Computed values

CdP2 (cadmium diphosphide) (P21/c) was studied in GGA-PBE, where its volume of the conventional unit cell (Z = 8) equals 577.8 Å³.
Within r²SCAN, CsC4O2N2H3S (C2/m) is found to have a volume of the conventional unit cell of 734.2 Å³ and a number of formula units Z of 4.
Within GGA-PBE, Hf5SiN8 (R-3m) is found to have a volume of the conventional unit cell (hexagonal axes) of 526.4 Å³ and a number of atoms in the cell of 42.
Tl2PbPo2 (R-3m) was studied in r2SCAN+rVV10, where its volume of the conventional unit cell (hexagonal axes, Z = 3) equals 537.4 Å³.
Within MACE-MPA-0 (machine-learned potential), In2Te (Cmcm) is found to have a volume of the conventional unit cell (Z = 4) of 383.9 Å³ and a volume per atom of 31.99 Å³.
Y2Pd2Pb (P4/mbm) was studied in r²SCAN, where its volume of the conventional unit cell (Z = 2) equals 224.3 Å³.
Within MACE-MPA-0 (machine-learned potential), CaMg2Ag3 (P4/mmm) is found to have a volume of the conventional unit cell of 124.9 Å³ and a number of formula units Z of 1.
Within N12, RaCa2Sb2 (P-3m1) is found to have a volume of the conventional unit cell of 196.6 Å³ and a number of formula units Z of 1.
Hf6ZrTiO2 (P4/mmm) was studied in r²SCAN, where its volume of the conventional unit cell equals 178.5 Å³ and its number of formula units Z equals 1.
Ba2Pt4Zn3Ge (P-4m2) was studied in r²SCAN, where its volume of the conventional unit cell equals 207.5 Å³ and its number of atoms in the cell equals 10.
Sn2SSe (P4/nmm) was studied in GGA-PBEsol, where its volume of the conventional unit cell (8 atoms) equals 198.5 Å³ and its volume per atom equals 24.81 Å³.
Within PET-OMat-S (machine-learned potential), Ga3Al2As5 (R3m) is found to have a volume of the conventional unit cell (hexagonal axes) of 711.2 Å³ and a number of formula units Z of 3.
Within GGA-PBEsol, CaGaSiH (P3m1) is found to have a volume of the conventional unit cell of 65.79 Å³ and a number of formula units Z of 1.
Within r²SCAN, RaTaO3 (Pm-3m) is found to have a volume of the conventional unit cell (5 atoms) of 70.70 Å³.
Within r2SCAN+D4, BiZnO2F (P4mm) is found to have a volume of the conventional unit cell of 71.30 Å³, a number of atoms in the cell of 5 and a volume per atom of 14.26 Å³.
SnTe (tin telluride) (Pnma) was studied in HSEsol, where its volume of the conventional unit cell equals 248.8 Å³, its number of atoms in the cell equals 8 and its volume per atom equals 31.10 Å³.
ScAuTe2 (R-3m) was studied in r2SCAN+SOC, where its volume of the conventional unit cell (hexagonal axes, Z = 3) equals 315.9 Å³.
WMoO6 (Cmm2) was studied in SevenNet-l3i5 (machine-learned potential), where its volume of the conventional unit cell equals 466.2 Å³, its number of formula units Z equals 4 and its volume per atom equals 14.57 Å³.
Within r2SCAN+rVV10, Ge4TeSe3 (R3m) is found to have a volume of the conventional unit cell (hexagonal axes) of 587.3 Å³ and a number of formula units Z of 3.
Within GGA-PBE, In6Ga2Te7S (Amm2) is found to have a volume of the conventional unit cell of 1015 Å³ and a number of formula units Z of 2.
Within r²SCAN, Ag2Al3 (R-3m) is found to have a volume of the conventional unit cell (hexagonal axes) of 246.0 Å³, a number of formula units Z of 3 and a volume per atom of 16.40 Å³.
CrB-type tantalum monoboride was studied in CHGNet 0.3.0 (machine-learned potential), where its volume of the conventional unit cell (Z = 4) equals 91.08 Å³ and its volume per atom equals 11.39 Å³.
Ge3SiO8 (P2/m) was studied in MACE-MPA-0 (machine-learned potential), where its volume of the conventional unit cell equals 111.5 Å³ and its number of formula units Z equals 1.
Within PBEsol+D3, Al6P5As (P3m1) is found to have a volume of the conventional unit cell (12 atoms) of 247.7 Å³.
Within GGA-PBEsol, alpha-cristobalite silica is found to have a volume of the conventional unit cell (Z = 4) of 179.2 Å³.
Hf3Zr3AlPb (R-3) was studied in r²SCAN, where its volume of the conventional unit cell (hexagonal axes, Z = 6) equals 1041 Å³.
Within GGA-PBEsol, MgTi2Au3 (P4/mmm) is found to have a volume of the conventional unit cell (Z = 1) of 100.2 Å³.
CsLi2BiBr6 (R-3) was studied in r2SCAN+rVV10, where its volume of the conventional unit cell (hexagonal axes, Z = 3) equals 1082 Å³.
AsSe2 (C2) was studied in r2SCAN+D4, where its volume of the conventional unit cell equals 647.5 Å³, its number of atoms in the cell equals 24 and its volume per atom equals 26.98 Å³.
Within rVV10, AlSeH (P1) is found to have a volume of the conventional unit cell of 129.3 Å³ and a number of formula units Z of 2.
Ba4Al2Te2S5 (P4/mbm) was studied in r²SCAN, where its volume of the conventional unit cell equals 748.8 Å³ and its number of formula units Z equals 2.
Hf2PdAg (Fm-3m) was studied in vdW-DF2, where its volume of the conventional unit cell equals 325.4 Å³ and its number of formula units Z equals 4.